crystal & space group & system & theory & remark & result \\
\hline
Ba2Er2O5 & C2/m, monoclinic & - & r2SCAN meta-GGA & - & largest on-site spin moment 2.926 μB \\
hexagonal zinc sulphide & - & - & r2SCAN meta-GGA & - & phonon-induced slope of Eg(T) at 300 K without thermal expansion -0.46 meV/K; band gap ZPR at fixed lattice parameters -103 meV; phonon-induced band gap shift at 300 K (fixed lattice, including zero-point motion) -196 meV \\
TaWMo2Co12 & P-6m2 & +2% biaxial strain in the (0001) plane, other dimensions held & r2SCAN meta-GGA & - & mean nearest-neighbour distance 2.511 Å; shortest bond length from W to its first coordination sphere 2.541 Å; longest W bond length in the first coordination shell 2.588 Å \\
CaLiSn & P-6m2, hexagonal & (11-20) facet, 9.7 Å slab & WC & - & conduction band minimum below the vacuum level 2.99 eV \\
As2CdLi4 & R-3m, rhombohedral & - & r2SCAN meta-GGA & - & calculated bandgap energy 0.27 eV \\
Ge8PbSi3 & P3m1, trigonal & at 4 gigapascals & r2SCAN meta-GGA & without LO-TO splitting & ω_max(Γ) 410 1/cm \\
wurtzite-stannite Ag2HgS4Sn & - & n-type carriers & r2SCAN+SOC & The undoped crystal's own electrons and holes change the coefficient by 10 μV/K or more up to 10¹⁸ per cm³ at 600 K and up to 10¹⁹ at 900 K, and the second set's often at heavier doping and lower temperature too. Those values hang on the gap, and on giving electrons and holes the same relaxation time. r2SCAN usually makes a gap too narrow. HSE06 gives these bands a gap of 1.04 eV & (S²σ/τ)_max at T = 300 K 1.1 ×10¹⁰ W/(m K² s); (S²σ/τ)_max at T = 600 K 3.2 ×10¹⁰ W/(m K² s); (S²σ/τ)_max at T = 900 K 5.9 ×10¹⁰ W/(m K² s) \\
TlBi2PuO8 & C2/m & - & r2SCAN meta-GGA & - & electron density-of-states effective mass 2.9 m_e; CB effective density of states at 300 K 1.2e+20 cm^-3; energy separation to the next conduction band of the same spin 0.13 eV; hole mass 1.3 m_e; effective hole mass for density of states calculations 3.9 m_e; effective density of states for holes at T = 300 K 2e+20 cm^-3 \\
Rb2YInCl6 & P21/c & - & r2SCAN+rVV10 & - & Rb 4p PDOS per atom integrated over occupied states 6.0; Rb 4p-band center vs. VBM (occupied states) -9.85 eV; Y 4d PDOS per atom integrated over occupied states 1.6; In 5s PDOS per atom integrated over occupied states 1.9; In 5s-band center vs. VBM (occupied states) -1.89 eV; In 5p PDOS per atom integrated over occupied states 0.8 \\
CoGeO6Te & P-31c, trigonal & - & r2SCAN+U & - & Weiss temperature -25 K \\
Cd3MgSe3Te & Pmm2, orthorhombic & under biaxial strain of +1% in the (001) plane & GGA-PBEsol & - & electronic density of states near the Fermi level (within about 0.2 eV) 0.226 states/eV per atom; energy difference ΔE with respect to the unstrained lattice 1.422 meV atom⁻¹; average in-plane stress (tensile positive) 1.089 GPa \\
Li6Mn2O7 & P-1 & - & r2SCAN+U & - & electron effective mass at 23° from the normal to the ac plane 5.6 m_e; electron effective mass along a direction 20° from [100] 10 m_e; electron m* at 21° relative to the a–b plane normal 22 m_e \\
ReS2Se2W & Cm, monoclinic & - & optB88-vdW & - & calculated bandgap energy 0.00 eV \\
OSnTi8 & C2221, orthorhombic & (010) facet & GGA-PBEsol & - & γ_surf 1.86 J m⁻² \\
Cl6MnRbSc & P312, trigonal & - & r2SCAN meta-GGA & - & lowest zone-center optical phonon frequency (negative if imaginary) 57.18 1/cm \\
MgPtAl & Pnma & - & r2SCAN meta-GGA & - & principal EFG component Vzz at the Mg site 0.79 ×10²¹ V/m²; EFG asymmetry parameter η at the Mg site 0.35; absolute value of eQV_zz/h at the magnesium nucleus 3.80 MHz; highest nuclear quadrupole resonance frequency of magnesium 1.11 MHz; principal EFG component Vzz at the Al site -1.25 ×10²¹ V/m²; EFG asymmetry parameter η at the Al site 0.64 \\
Al14Mg3O24 & Cm, monoclinic & neutral V_O, at the O-rich extreme & r2SCAN meta-GGA & - & ΔEf 6.88 eV \\
Ba2Al3Si & P-6m2 & - & GGA-PBEsol & - & lowest zone-center optical phonon frequency (negative if imaginary) 70.93 1/cm; phonon-limited basal-plane resistivity at 300 K 69.90 μΩ cm; λ 0.777; mean free path le of conduction electrons at 300 K 2.457 nm \\
Sr2Au4Zn3Sn & P-4m2 & - & r2SCAN meta-GGA & - & resistivity × MFP, worst axis 34.6 ×10⁻¹⁶ Ω m² \\
film of Ta2B(211) on P(010) & - & - & r2SCAN+rVV10 & this method failed a lab check: work of separation & ideal work of separation (W_sep) 2.67 J m⁻² \\
CaZrSe3 & Pnma & - & DFT-LDA & doubtful: the gap is so narrow that the bands may be inverted & electron effective mass m* 0.56 m_e \\
Au3Hf3Ir2 & P-62m, hexagonal & - & r2SCAN meta-GGA & doubtful & electronic density of states near the Fermi level (within about 0.4 eV) 0.451 states/eV per atom \\
scheelite-type LuVO4 & I41/a & self-trapped electron & r2SCAN meta-GGA & - & energy gain of the trapped state over the delocalized state 0.50 eV; depth of the level below the bottom of the conduction band 1.30 eV; lattice distortion energy 0.80 eV; migration barrier 0.23 eV \\
Mn(VO)2(PO4)2·4H2O & I4/m & - & r2SCAN+U & - & average Bader volume of Mn 9.9 Å3; average Bader volume of V 8.1 Å3; average Bader volume of H 1.8 Å3; average Bader volume of P 2.7 Å3; average Bader volume of O 15.7 Å3 \\
FeNi3Ti8 & P4/mmm, tetragonal & - & r2SCAN meta-GGA & - & Ti-3d N(EF) per eV per Ti atom 0.71; Fe-3d N(EF) per eV per Fe atom 0.52; Ni-3d N(EF) per eV per Ni atom 0.46 \\
Ag3Mg2Sc & P4/mmm, tetragonal & - & PET-OMAD-S (machine-learned potential) & - & average volume per atom 18.3 Å^3/atom \\
LaMg2Ni3 & P6/mmm, hexagonal & - & r2SCAN meta-GGA & - & bulk elastic modulus 82 GPa \\
SrCa7Mn7TiO21 & P1 & - & r2SCAN+U & - & average Bader charge of Sr 1.58 e; average Bader charge of Ca 1.60 e; average Bader charge of Mn 1.78 e; average Bader charge of Ti 2.19 e; average Bader charge of O -1.31 e \\
La2PPd2Pt4 & I4/mmm, tetragonal & - & r2SCAN meta-GGA & - & position of the reflectivity dip 500 nm; reflectance at the local minimum of the reflection spectrum 42 % \\
Tl2AlF5 & Cmcm & - & r2SCAN meta-GGA & has imaginary modes & highest phonon frequency ω_max 653 1/cm; ωLO,max at Γ 652 1/cm \\
Br6CrPd & C2/m, monoclinic & - & r2SCAN+U+rVV10 shifted to the HSE06 gap & - & calculated excess of the optical onset over the energy gap 0.05 eV; direct absorption edge (α = 10 μm⁻¹) 1.56 eV; α at 589 nm (direct transitions only) 4.6 per μm; ideal solar cell efficiency for a 0.5 μm thick absorber with direct absorption only 31.0 % \\
uranium orthosilicate (USiO4) & I41/amd, tetragonal & - & r2SCAN+U & - & U-projected spin moment magnitude from a calculation with spin-orbit coupling 1.57 μB \\